First-principles data

r2SCAN run on zinc zirconium niobium oxide ZnZrNb2O8 [P2] finished: elastic modulus c11 = 278 GPa, elastic modulus c12 = 131 GPa, elastic modulus c13 = 149 GPa, elastic modulus c22 = 210 GPa, elastic modulus c23 = 98.6 GPa, elastic modulus c33 = 290 GPa
r2SCAN run on tantalum oxide TaO2 [I41/a] finished: elastic modulus c16 = -0.4 GPa
r2SCAN run on Pd3PtSi4 [Pm] finished: elastic modulus c46 = -2.2 GPa
r2SCAN run on BaSr2Ca10 intermetallic [Fmmm] finished: elastic modulus c44 = 9.5 GPa, elastic modulus c55 = 6.3 GPa, elastic modulus c66 = 6.4 GPa
r2SCAN run on Ta2VAu2 intermetallic [I4/mmm] finished: elastic modulus c11 = 266 GPa, elastic modulus c12 = 188 GPa, elastic modulus c13 = 172 GPa, elastic modulus c33 = 260 GPa, elastic modulus c44 = 46.2 GPa, elastic modulus c66 = 115 GPa
r2SCAN run on Sr2NiRhGa4 [Amm2] finished: elastic modulus c44 = 21.9 GPa, elastic modulus c55 = 28.8 GPa, elastic modulus c66 = 55.5 GPa
r2SCAN+rVV10 run on C12H14CuN4O4 [Fdd2] finished: elastic modulus c11 = 31.6 GPa, elastic modulus c12 = 23.6 GPa, elastic modulus c13 = 6.1 GPa, elastic modulus c22 = 43.6 GPa, elastic modulus c23 = -0.7 GPa, elastic modulus c33 = 16.1 GPa
r2SCAN run on K2Li(NH2)3 [P42/m] finished: elastic modulus c16 = -1.3 GPa